Simulation summary

r2SCAN+U+rVV10 predicts that K3Na3VI8 [#166] has a magnitude of C_Q(Na) of 0.522 MHz, a highest pure quadrupole resonance frequency of sodium of 0.270 MHz, an EFG V_zz (V) of 0.101 ×10²¹ V/m², an electric field gradient asymmetry η at the vanadium nucleus of 0.00, a magnitude of C_Q(V) of 0.127 MHz and a highest pure quadrupole resonance frequency of vanadium of 0.027 MHz.
r2SCAN+U gives NaBiCoF6 [#163] an absolute value of the spin moment μ_S at the Co site (SOC included) of 2.65 μB.